{"formula": "Rb2CdGeTe4", "sg": "I-42m", "xc": "r²SCAN+rVV10", "magnetic moment [μB per formula unit]": 0.00}